Computed values

Ba23SrBi15O60(NO4) (R3m) by r2SCAN => cell volume (hexagonal axes, 312 atoms) 5657 Å³, volume per atom 18.13 Å³
TiCrAl6 (P4/mmm) by PBEsol => unit cell volume (Z = 1) 119.1 Å³
RhCo (R-3m) by MACE-MPA-0 (machine-learned potential) => cell volume V (hexagonal axes, 6 atoms) 77.76 Å³, volume per atom 12.96 Å³
Sc6C2O (C2/m) by r2SCAN => volume of the conventional unit cell 302.0 Å³, number of atoms in the cell 18
CsYMo2O8 (P2/c) by r2SCAN => conventional cell volume 388.6 Å³, number of formula units Z 2
AuIn (P-1) by r2SCAN => unit cell volume 86.78 Å³, number of atoms in the cell 4
tetragonal BaO2 by PBEsol => unit cell volume 98.73 Å³, number of formula units Z 2, volume per atom 16.45 Å³
BaSr7Ti8O24 (Pm-3m) by r2SCAN => volume of the unit cell 481.2 Å³, number of formula units Z 1, volume per atom 12.03 Å³